Ta3W2Ti in P3m1
functional: DFT-r2SCAN
cell volume V (6 atoms): 101.8 Å³

MgMoRu2 in P4/mmm
functional: DFT-r2SCAN
unit cell volume: 59.24 Å³
number of atoms in the cell: 4

NbNi in P4/nmm
functional: PET-OMat-S (machine-learned potential)
volume of the unit cell: 58.78 Å³
number of formula units Z: 2

MnPtNi4 in P2/m
functional: DFT-r2SCAN
volume of the conventional unit cell: 71.48 Å³
number of atoms in the cell: 6

Cu4Rh2NiAl7 in C2/m
functional: DFT-r2SCAN
unit cell volume: 359.9 Å³
number of atoms in the cell: 28
volume per atom: 12.86 Å³

Ba2CaTi3O9 in Amm2
functional: rigid-ion Morse (force field)
remark: doubtful
unit cell volume (30 atoms): 370.6 Å³

PbSnP4N8 in Pc
functional: r2SCAN+rVV10
unit-cell volume (28 atoms): 361.2 Å³

Cu5Sc3Se7 in P3
functional: r2SCAN+rVV10
cell volume: 584.4 Å³
number of formula units Z: 2